formula  symmetry  method  remark  result
MgAl2P2  P63/mmc  PBEsol+D3  -  volume of the unit cell (Z = 2) 190.2 Å³
trigonal ScInPbBr₆  P312  r²SCANh  -  volume of the unit cell 329.0 Å³; number of atoms in the cell 9
cubic CoTi  Pm3̄m  AM05  not the ground state  volume of the unit cell 25.14 Å³; number of atoms in the cell 2
orthorhombic CaNi₂O₄  Cmcm  DFT (r2SCAN)  -  volume of the unit cell 274.7 Å³; number of atoms in the cell 28
trigonal PbSiGe₂  P3m1  DFT-PBEsol  -  volume of the unit cell (Z = 2) 208.0 Å³; volume per atom 26.00 Å³
orthorhombic BaCa₅ZrO₈  Immm  rigid-ion Morse (force field)  -  volume of the unit cell 467.0 Å³; number of atoms in the cell 30
NdNi2Sb2  Pnma  DFT (r2SCAN)  -  volume of the unit cell (20 atoms) 395.6 Å³
cubic LuH₂  -  optPBE-vdW  -  volume of the unit cell (12 atoms) 127.2 Å³
trigonal TiS₂  P3̄m1  DFT (LDA)  -  volume of the unit cell 51.78 Å³; number of atoms in the cell 3
rhombohedral LaIr₃  R3̄m  revTPSS  -  volume of the unit cell (hexagonal axes) 653.0 Å³; number of formula units Z 9; volume per atom 18.14 Å³
orthorhombic VCo₂Sn₃  Cmmm  SevenNet-0 (machine-learned potential)  -  volume of the unit cell 218.2 Å³; number of atoms in the cell 12
Nb3ON3  I-43m  DFT (r2SCAN)  -  volume of the unit cell (56 atoms) 647.9 Å³; volume per atom 11.57 Å³